When In2SnSbTe4 (P2/m) is calculated with r2SCAN+rVV10, the interband ε2 (3 eV) is 14 and the interband ε2 (5 eV) is 2.9. When Y4RhIn12 (Im-3m) is calculated with r2SCAN, the interband ε2 (3 eV) is 14 and the interband ε2 (5 eV) is 6.9. When Ca2MgAuN (P4/mmm) is calculated with r2SCAN, the interband ε2 (0.5 eV) is 36, the interband ε2 (0.75 eV) is 30, the interband ε2 (1 eV) is 13, the interband ε2 (1.25 eV) is 6.1, the interband ε2 (1.5 eV) is 3.6 and the interband ε2 (2 eV) is 2.2. When Pd8In2As (P4/mmm) is calculated with r2SCAN, the interband ε2 (3 eV) is 11 and the interband ε2 (5 eV) is 5.3. When Ra2EuWO6 (Fm-3m) is calculated with r2SCAN, the interband ε2 (3 eV) is 0.02 and the interband ε2 (5 eV) is 7.3. We ran r2SCAN on ZrNbGe (Pnma) and found that its interband ε2 (0.5 eV) is 54, its interband ε2 (0.75 eV) is 46, its interband ε2 (1 eV) is 35, its interband ε2 (1.25 eV) is 32, its interband ε2 (1.5 eV) is 27 and its interband ε2 (2 eV) is 21. When MgTiPd (P4/nmm) is calculated with r2SCAN, the interband ε2 (3 eV) is 10 and the interband ε2 (5 eV) is 6.2. We ran r2SCAN on Ca2Ni3Si5 (Ibam) and found that its interband ε2 (0.5 eV) is 94, its interband ε2 (0.75 eV) is 44, its interband ε2 (1 eV) is 29, its interband ε2 (1.25 eV) is 19, its interband ε2 (1.5 eV) is 16 and its interband ε2 (2 eV) is 11. We ran r2SCAN on Na3Ag2Sn4 (C2/m) and found that its interband ε2 (0.5 eV) is 12, its interband ε2 (0.75 eV) is 15, its interband ε2 (1 eV) is 11, its interband ε2 (1.25 eV) is 10, its interband ε2 (1.5 eV) is 12 and its interband ε2 (2 eV) is 24. When V3Rh3Ir2 (Immm) is calculated with r2SCAN, the interband ε2 (3 eV) is 28 and the interband ε2 (5 eV) is 8.1. When Ca2Cu3Zn4 (Fmmm) is calculated with r2SCAN, the interband ε2 (3 eV) is 6.6 and the interband ε2 (5 eV) is 4.0. When Ag2Au4Sn3 (C2/m) is calculated with r2SCAN, the interband ε2 (0.5 eV) is 36, the interband ε2 (0.75 eV) is 58, the interband ε2 (1 eV) is 58, the interband ε2 (1.25 eV) is 37, the interband ε2 (1.5 eV) is 25 and the interband ε2 (2 eV) is 17. When CoRh3Zn2 (P4/mmm) is calculated with r2SCAN, the interband ε2 (3 eV) is 12 and the interband ε2 (5 eV) is 5.0. When La2PdPt2 (Immm) is calculated with r2SCAN, the interband ε2 (0.5 eV) is 39, the interband ε2 (0.75 eV) is 23, the interband ε2 (1 eV) is 20, the interband ε2 (1.25 eV) is 21, the interband ε2 (1.5 eV) is 18 and the interband ε2 (2 eV) is 14. When Mg8Pd2Ga (Cm) is calculated with r2SCAN, the interband ε2 (0.5 eV) is 146, the interband ε2 (0.75 eV) is 67, the interband ε2 (1 eV) is 37, the interband ε2 (1.25 eV) is 29, the interband ε2 (1.5 eV) is 27 and the interband ε2 (2 eV) is 21. When InSn2GeTe4 (P2/m) is calculated with r2SCAN+rVV10, the interband ε2 (3 eV) is 16 and the interband ε2 (5 eV) is 2.7. When RhZn3 (Pmmn) is calculated with r2SCAN, the interband ε2 (3 eV) is 9.7 and the interband ε2 (5 eV) is 7.6. When Sc3Cu (Immm) is calculated with r2SCAN, the interband ε2 (3 eV) is 9.0 and the interband ε2 (5 eV) is 5.2. When PdPtIn2 (P4/mmm) is calculated with r2SCAN, the interband ε2 (3 eV) is 8.6 and the interband ε2 (5 eV) is 8.0. When Cs2KTe3 (Cmcm) is calculated with r2SCAN+rVV10, the interband ε2 (3 eV) is 5.4 and the interband ε2 (5 eV) is 5.9. When SrLaRh4 (F-43m) is calculated with r2SCAN, the interband ε2 (3 eV) is 15 and the interband ε2 (5 eV) is 7.8. We ran r2SCAN on Cr3S4 (Fd-3m) and found that its interband ε2 (3 eV) is 3.7 and its interband ε2 (5 eV) is 6.4. We ran r2SCAN on MgNi5Ga2 (I4/mmm) and found that its interband ε2 (3 eV) is 7.0 and its interband ε2 (5 eV) is 11. When B2 ZrCo (Pm-3m) is calculated with r2SCAN, the interband ε2 (3 eV) is 18 and the interband ε2 (5 eV) is 12. When anti-ThCr2Si2-type La2BiO2 is calculated with r2SCAN, the interband ε2 (0.5 eV) is 1.2, the interband ε2 (0.75 eV) is 0.33, the interband ε2 (1 eV) is 0.13, the interband ε2 (1.25 eV) is 0.11, the interband ε2 (1.5 eV) is 0.14 and the interband ε2 (2 eV) is 0.11. We ran r2SCAN on CrRh5Cu2 (I4/mmm) and found that its interband ε2 (0.5 eV) is 122, its interband ε2 (0.75 eV) is 112, its interband ε2 (1 eV) is 74, its interband ε2 (1.25 eV) is 55, its interband ε2 (1.5 eV) is 51 and its interband ε2 (2 eV) is 31. We ran r2SCAN on LiPtCd2 (Fm-3m) and found that its interband ε2 (0.5 eV) is 37, its interband ε2 (0.75 eV) is 29, its interband ε2 (1 eV) is 21, its interband ε2 (1.25 eV) is 21, its interband ε2 (1.5 eV) is 11 and its interband ε2 (2 eV) is 4.7. When Sc4RuRh (P4/mmm) is calculated with r2SCAN, the interband ε2 (0.5 eV) is 73, the interband ε2 (0.75 eV) is 42, the interband ε2 (1 eV) is 32, the interband ε2 (1.25 eV) is 24, the interband ε2 (1.5 eV) is 21 and the interband ε2 (2 eV) is 13. When V2Rh3 (Immm) is calculated with r2SCAN, the interband ε2 (0.5 eV) is 58, the interband ε2 (0.75 eV) is 43, the interband ε2 (1 eV) is 36, the interband ε2 (1.25 eV) is 43, the interband ε2 (1.5 eV) is 46 and the interband ε2 (2 eV) is 55. When Ca3Ag11 (Immm) is calculated with r2SCAN, the interband ε2 (0.5 eV) is 94, the interband ε2 (0.75 eV) is 56, the interband ε2 (1 eV) is 38, the interband ε2 (1.25 eV) is 22, the interband ε2 (1.5 eV) is 13 and the interband ε2 (2 eV) is 6.8. When PtSi (R-3m) is calculated with r2SCAN, the interband ε2 (0.5 eV) is 18, the interband ε2 (0.75 eV) is 23, the interband ε2 (1 eV) is 20, the interband ε2 (1.25 eV) is 18, the interband ε2 (1.5 eV) is 17 and the interband ε2 (2 eV) is 14. When Th3P4-type La3S4 is calculated with r2SCAN, the interband ε2 (3 eV) is 1.5 and the interband ε2 (5 eV) is 8.5.